Q: What does r2SCAN+U and HSE06 give for titanium vanadium molybdenum oxide (TiV2MoO6) (space group #146)?
A: The elastic constant (C11) is 303 GPa, the elastic constant (C12) is 146 GPa, the elastic constant (C13) is 158 GPa, the elastic constant (C33) is 308 GPa, the elastic constant (C44) is 47.2 GPa and the elastic constant (C14) is -6.3 GPa.

Q: What does r2SCAN+rVV10 give for indium tin selenide (In3Sn3Se8) (space group #166)?
A: The states at the Fermi level per eV per atom of its element (In 5s) is 0.080, the states at the Fermi level per eV per atom of its element (In 5p) is 0.066, the states at the Fermi level per eV per atom of its element (Sn 5s) is 0.57, the states at the Fermi level per eV per atom of its element (Sn 5p) is 0.040 and the states at the Fermi level per eV per atom of its element (Se 4p) is 0.52.

Task: estimate the r2SCAN result for the Sc-Ni-Ir-Sn compound Sc3Ni2IrSn3 (space group #189).
Answer: states at the Fermi level 0.41 per eV per atom

Q: What does PBEsol give for AsGaIn2P2 (space group #71) (at 15 GPa)?
A: The reflectance at 589 nm is 51.61 %, the refractive index at 589 nm is 5.101, the refractive index at 193 nm is 1.151 and the extinction coefficient at 193 nm is 2.516.